Calculated properties

crystal & symmetry & system & theory & remark & directionally averaged κ$_{L}$ at 300 K from the r2SCAN+U phonon BTE with one element's mass altered [W m-1 K-1] & largest principal value of the r2SCAN+U BTE lattice thermal conductivity tensor at 300 K after mass substitution on one element [W m-1 K-1] & lowest directional κ$_{L}$ at 300 K (r2SCAN+U, phonon BTE, one element's mass altered) [W m-1 K-1] & max/min anisotropy of κ$_{lat}$ at 300 K from the r2SCAN+U phonon BTE with mass substitution on one element & r2SCAN+U BTE mean phonon thermal conductivity κ$_{ph}$ at 300 K with no isotope disorder and the mass of one element substituted [W m-1 K-1] & κ$_{L}$ along a at 300 K (r2SCAN+U BTE, one element's mass changed) [W m-1 K-1] \\
\hline
Ni3(AsO4)2 & Cmce & temperature: 300, grain: 50, mass of: Ni, mass: 138.9 & Boltzmann equation in r²SCAN+U, with Ni's mass set to 138.9 & without scattering by spins & 12.53 & 13.82 & 11.21 & 1.23 & 12.82 & 12.57 \\
monoclinic Ca$_{2}$CuNi$_{2}$V$_{3}$O$_{12}$ & #14 & temperature: 300, mass of: Cu, mass: 107.9 & Boltzmann equation in r²SCAN+U, with Cu's mass set to 107.9 & without scattering by spins & 1.89 & 2.05 & 1.67 & 1.22 & 1.90 & 1.95 \\